Calculated properties

Within DFT (PBEsol), InN3Sc2 (Immm, No. 71) (remark: without LO-TO splitting) is found to have a highest-frequency Γ mode without LO–TO splitting of 548 cm-1.
ordered AlP0.5As0.25Sb0.25 (Cm, No. 8) was studied in r²SCAN+rVV10, where its calculated bandgap equals 1.0 eV.
Within r²SCAN+rVV10, La2IrI2 (P-3m1) is found to have a magnetization M of 0.0 μB per atom.
BaHgTe2 (I41/amd, No. 141) was studied in r²SCAN+rVV10, where its ΔEf equals -1.0 eV/atom.